Calculated properties

When K2Zn(CN)4 in Fd-3m is calculated with vdW-DF3-opt2, the formation energy from the elements is -0.16 eV/atom. In the lab, it shows a formation enthalpy of -0.09422 eV/atom (298 K). When ordered Ba0.5Ca0.5Ga2O4 in Imm2 (at a temperature of 300 K) is calculated with r²SCAN, the frequency ω at which the normalized cumulative κ_L of 100 nm grains reaches 50% is 60 cm⁻¹ and the frequency ω at which the normalized cumulative κ_L of 100 nm grains reaches 90% is 249 cm⁻¹. When Co5Sr2B4 in Fmmm is calculated with r²SCAN, the principal EFG component V_zz at the Sr site is 11.2 ×10²¹ V/m², the electric field gradient asymmetry η at the strontium nucleus is 0.99, the absolute value of eQV_zz/h at the strontium nucleus is 82.9 MHz, the highest zero-field quadrupole resonance frequency of the Sr nuclei is 12.7 MHz, the principal EFG component V_zz at the B site is 0.51 ×10²¹ V/m² and the electric field gradient asymmetry η at the boron nucleus is 0.03. When the (100) surface of YAgS2 in Pnma (ending in S over Y, from the bulk band edges) is calculated with HSE06, the surface electron affinity (EA) is 3.39 eV.